1. MgPd<sub>9</sub>Sn<sub>2</sub> (P4/mmm, No. 123): DFT (r2SCAN) imaginary part of the dielectric constant due to interband transitions at 0.5 eV 62, imaginary part of the dielectric constant due to interband transitions at 0.75 eV 53, imaginary part of the dielectric constant due to interband transitions at 1 eV 31, imaginary part of the dielectric constant due to interband transitions at 1.25 eV 36, imaginary part of the dielectric constant due to interband transitions at 1.5 eV 40, imaginary part of the dielectric constant due to interband transitions at 2 eV 29
2. NdPd2Sn (No. 193), no spin: r2SCAN+rVV10 crystal density 9.55 g/cm3, D(E<sub>F</sub>) 0.599 per eV per atom